- PbSnSi8Ge8C2 (space group P1): HSE06 unit-cell volume (20 atoms) 402.1 Å³
- Ru2Ca3 (space group P4132): SevenNet-l3i5 (machine-learned potential) cell volume (20 atoms) 472.8 Å³
- TiLi8O6 (space group R-3): PBEsol unit cell volume (hexagonal axes) 368.7 Å³, number of formula units Z 3
- pyrite-type GeN2: rev-vdW-DF2 volume of the conventional unit cell 107.2 Å³, number of atoms in the cell 12
- PdGe2 (space group Pnnm): r2SCAN cell volume V (Z = 2) 105.5 Å³, volume per atom 17.59 Å³
- shandite-type SnInCo3S2: r2SCAN unit cell volume (hexagonal axes) 323.8 Å³, number of formula units Z 3
- Rh2Ti2Y (space group I4/mmm): r2SCAN volume of the unit cell (10 atoms) 189.9 Å³
- InY7 (space group Fm-3m): r2SCAN unit-cell volume 1007 Å³, number of atoms in the cell 32
- LaBa4O5 (space group I4): r2SCAN+rVV10 cell volume V (20 atoms) 399.4 Å³
- Bi16Al31CuSb16 (space group C2): r2SCAN+rVV10 volume of the unit cell (128 atoms) 3882 Å³
- Pd2HfTe3Se3 (space group P3m1): r2SCAN cell volume 232.5 Å³, number of atoms in the cell 9, volume per atom 25.83 Å³
- TiAg (space group P4/mmm): r2SCAN volume of the unit cell 33.60 Å³, number of atoms in the cell 2, volume per atom 16.80 Å³
- Zn2Ca3Si4 (space group C2/m): PET-OMat-S (machine-learned potential) unit cell volume 382.8 Å³, number of formula units Z 2, volume per atom 21.26 Å³
- SnPdAu2 (space group I-4m2): LDA unit cell volume (Z = 2) 137.2 Å³
- InGa6N7 (space group R3m): r2SCAN cell volume V (hexagonal axes) 501.7 Å³, number of atoms in the cell 42
- LiCaCu3Os3O12 (space group R-3): r2SCAN+U volume of the conventional unit cell (hexagonal axes, Z = 3) 623.4 Å³
- PbSnSi2CGe3 (space group Cm): HISS unit-cell volume 343.9 Å³, number of atoms in the cell 16
- PbSn2InCo2 (space group Cmmm): PBEsol unit-cell volume 439.7 Å³, number of atoms in the cell 24
- In3AuBa3 (space group C2/m): r2SCAN conventional cell volume 1009 Å³, number of formula units Z 4
- HfRhNiSn (space group F-43m): SevenNet-0 (machine-learned potential) volume of the unit cell (16 atoms) 264.3 Å³
- wurtzite CdO (space group P63mc): LDA cell volume 62.48 Å³, number of atoms in the cell 4
- SnWBa4O8 (space group P4/mmm): MACE-MPA-0 (machine-learned potential) unit-cell volume (14 atoms) 235.9 Å³
- Pd3CaP (space group P4/nmm): r2SCAN volume of the conventional unit cell (Z = 2) 176.1 Å³
- Pt3Pu2Si5 (space group Ibam): r2SCAN cell volume 691.6 Å³, number of formula units Z 4
- NiCaCl3 (space group Pm-3m): PBEsol volume of the conventional unit cell 97.70 Å³, number of atoms in the cell 5
- Hf2CO2 (space group P21/m): r2SCAN+rVV10 unit cell volume (Z = 16) 944.0 Å³
- ZnNi3La3 (space group Cmcm): r2SCAN+rVV10 unit-cell volume 578.5 Å³, number of formula units Z 4
- Ge3As2Te6 (space group C2/m): rev-vdW-DF2 cell volume V (Z = 4) 1213 Å³
- FeGe (space group Pm-3m): OFR2 cell volume V (Z = 1) 23.23 Å³
- Ga5CoTi (space group P4/mmm): r2SCAN+rVV10 unit cell volume (7 atoms) 103.4 Å³
- Sc2MgSe4 (space group Cmcm): r2SCAN volume of the conventional unit cell 634.2 Å³, number of atoms in the cell 28
- PtNi (space group C2/m): PBEsol conventional cell volume 52.05 Å³, number of atoms in the cell 4